formula; functional; d_min (film–substrate) [Å]; interface dipole [eV]
TaSi2(10-10) on top of NaInS2(10-14); r2SCAN+rVV10; 2.38; 0.03